| Compound | Symmetry | System | Method | Lattice thermal conductivity within one 100 nm grain (a) [W/(m K)] | Lattice thermal conductivity within one 100 nm grain (b) [W/(m K)] | Lattice thermal conductivity within one 100 nm grain (c) [W/(m K)] |
|---|---|---|---|---|---|---|
| Ba2GaSnAs | P21/m | at 300 K | r²SCAN+rVV10 | 0.69 | 2.1 | 0.85 |
| monoclinic NbTaO2N2 | C2/m | at T = 300 K | r2SCAN meta-GGA | 3.7 | 8.3 | 3.6 |
| CdZnO2 | P3m1 | at 300 K | r2SCAN meta-GGA | 9.1 | 9.1 | 6.0 |
| trigonal VMgSrF6 | P-31c | at T = 600 K | r²SCAN+U | 2.0 | 2.0 | 1.6 |